{"compound": "Ga2Al2B2Sb3P3", "space_group": "C2", "method": "M06", "computed band gap [eV]": 1.72}
{"compound": "ZrNiPtZn", "space_group": "F-43m", "method": "r2SCAN", "wavelength (dip in reflectance) [nm]": 580, "reflectance (dip in reflectance) [%]": 38}
{"compound": "Al5BNP3As2", "space_group": "Pm", "system": "biaxially strained by +1% in the (100) plane", "method": "HSE06", "lattice constant a [Å]": 6.403, "lattice constant b [Å]": 3.699, "lattice constant c [Å]": 9.042, "density [g/cm³]": 3.121, "mean distance to the nearest neighbour [Å]": 2.129, "shortest distance from N to its first shell of neighbours [Å]": 1.563}
{"compound": "In4NAs2P", "space_group": "R3m", "method": "LDA", "formation energy [eV/atom]": -0.05}
{"compound": "ZrGa3", "space_group": "I4/mmm", "method": "r2SCAN", "remark": "metallic, and in good metals electrons carry most of the heat", "bulk over shear modulus": 1.32, "longitudinal sound speed [km/s]": 5.49, "transverse sound speed [km/s]": 3.37, "mean sound speed [km/s]": 3.72, "Debye temperature [K]": 429, "minimum lattice thermal conductivity [W/(m K)]": 1.0}
{"compound": "C6H14ClGdN10O7", "space_group": "P-1", "method": "r²SCAN+rVV10", "field gradient Vzz (Gd) [×10²¹ V/m²]": 12.5, "field gradient's asymmetry (Gd)": 0.64, "quadrupole coupling size (Gd) [MHz]": 384, "highest NQR line (Gd) [MHz]": 204, "field gradient Vzz (Cl) [×10²¹ V/m²]": -1.49, "field gradient's asymmetry (Cl)": 0.74}
{"compound": "LuTc4Ge2", "space_group": "Cmmm", "method": "r2SCAN", "colour CIELAB (L*)": 77, "colour CIELAB (a*)": 1, "colour CIELAB (b*)": -4, "colour CIELAB (C*)": 4}
{"compound": "Y2CoGa", "space_group": "P4/mmm", "method": "r²SCAN + SOC", "orbital moments (spins along c, Co) [μB]": 0.057, "orbital moments (spins along a, Co) [μB]": 0.061}